DFT results

According to r²SCAN, Al3Cr (space group I4/mmm, No. 139) has a net magnetization of 0.00 Bohr magnetons per atom.
At the r²SCAN level, Pt3PdSb8 (space group R-3, No. 148) shows an elastic constant C15 of -0.1 GPa.
At the HSE level, GaSbO4 (space group C2/m, No. 12) (+0.75% shear strain between [010] and [001]) shows a theoretical min. direct gap of 3.333 eV.
According to HSE, a N substitutional complexed with the H interstitial in diamond cubic Si has a net spin moment at charge 0 of 0 μB.